First-principles data

Q: What does DFT (r2SCAN) give for Nd(IO3)3 (P21/c)?
A: The formation energy from the elements is -1.0 eV atom⁻¹.
When Nd(IO3)3 (phase not stated) is measured, the formation enthalpy is -332 kcal/mol, or -1.11 eV/atom (298 K).

Q: What does DFT (r2SCAN) give for zirconium monoboride (Pnma)?
A: The formation energy from the elements is -0.7 eV atom⁻¹.

Q: What does DFT (r2SCAN) give for ZrNi4Cd (F-43m)?
A: The formation energy from the elements is -0.3 eV atom⁻¹.

Q: What does DFT (r2SCAN) give for Sc2Ni3PtSi4 (P-4m2)?
A: The formation energy from the elements is -0.9 eV atom⁻¹.

Q: What does DFT (r2SCAN) give for SrMgZn2Ga (Imm2)?
A: The formation energy from the elements is -0.3 eV atom⁻¹.

Q: What does DFT (LDA) give for Cd6SSeTe4 (Cm) (remark: doubtful: it includes the strain energy of another functional's geometry)?
A: The formation energy from the elements is -0.3 eV atom⁻¹.

Task: estimate the DFT (r2SCAN) result for YBiSiO5 (Pbca).
Answer: formation energy from the elements -2.8 eV atom⁻¹

Q: What does optB88-vdW give for CaPt3Al2 (P6/mmm)?
A: The formation energy from the elements is -1.1 eV atom⁻¹.

Q: What does DFT (r2SCAN) give for YSc2Zr2N5 (C2/m)?
A: The formation energy from the elements is -2.0 eV atom⁻¹.

Q: What does r2SCAN+D3(BJ) give for Si4H11NO2Te (Pmn21)?
A: The formation energy from the elements is -0.1 eV atom⁻¹.

Q: What does DFT (PBEsol) give for Sn2Cd3S3Se2 (R3m)?
A: The formation energy from the elements is -0.4 eV atom⁻¹.

Q: What does DFT (r2SCAN) give for Fe3CuSb8 (P2/m)?
A: The formation energy from the elements is 0.1 eV atom⁻¹.

Q: What does rev-vdW-DF2 give for SnAu2F8 (P-1)?
A: The formation energy from the elements is -1.6 eV atom⁻¹.

Q: What does DFT (r2SCAN) give for SmMgPd (P-62m)?
A: The formation energy from the elements is -0.7 eV atom⁻¹.

Q: What does HSEsol give for CaI2 (P-3m1)?
A: The formation energy from the elements is -1.8 eV atom⁻¹.
Experimentally, it has a formation enthalpy of -535 kJ/mol (298 K).

Task: estimate the r2SCAN+rVV10 result for Cs3Ag2PuCl8 (C2/m).
Answer: formation energy from the elements -1.9 eV atom⁻¹

Q: What does DFT (r2SCAN) give for Sc2Zn2Ga3 (Cmcm)?
A: The formation energy from the elements is -0.5 eV atom⁻¹.

Task: estimate the DFT (r2SCAN) result for Ta2W2As (Imm2).
Answer: formation energy from the elements -0.2 eV atom⁻¹

Q: What does DFT (r2SCAN) give for Pr5NiPb3 (P63/mcm)?
A: The formation energy from the elements is -0.6 eV atom⁻¹.

Q: What does DFT (r2SCAN) give for a random substitutional alloy of Y4.5In1.5WO12 (R-3)?
A: The formation energy from the elements is -3.2 eV atom⁻¹.

Q: What does MS2 give for In2Al3As4Sb (Imm2) (remark: doubtful: it includes the strain energy of another functional's geometry)?
A: The formation energy from the elements is -0.4 eV atom⁻¹.

Task: estimate the r2SCAN+U result for MgMoO3 (P-1).
Answer: formation energy from the elements -2.4 eV atom⁻¹

Q: What does DFT (PBEsol) give for Mo2Ag2NiAl3 (P4mm)?
A: The formation energy from the elements is 0.1 eV atom⁻¹.

Task: estimate the DFT (r2SCAN) result for HfPtCu (Pnma).
Answer: formation energy from the elements -0.8 eV atom⁻¹

Q: What does hybrid DFT (HSE06) give for BaMo6O12 (I4/m)?
A: The formation energy from the elements is -2.1 eV atom⁻¹.

Task: estimate the r2SCAN+U result for Ba5Mn3Ru2O15 (R-3m).
Answer: formation energy from the elements -2.4 eV atom⁻¹

Q: What does DFT (r2SCAN) give for Mg2NiAg (Fm-3m)?
A: The formation energy from the elements is -0.1 eV atom⁻¹.

Q: What does r2SCAN+rVV10 give for Sr5SiSb2 (Pnma)?
A: The formation energy from the elements is -1.0 eV atom⁻¹.

Task: estimate the vdW-DF2 result for Ca2LaNbO6 (C2/m).
Answer: formation energy from the elements -3.4 eV atom⁻¹

Task: estimate the r2SCAN+rVV10 result for RbK2YI6 (R3).
Answer: formation energy from the elements -1.6 eV atom⁻¹

Q: What does r2SCAN+rVV10 give for SrUP2S8 (P42/mbc)?
A: The formation energy from the elements is -1.1 eV atom⁻¹.

Task: estimate the rVV10 result for chromium(II) orthosilicate (Fddd).
Answer: formation energy from the elements -2.1 eV atom⁻¹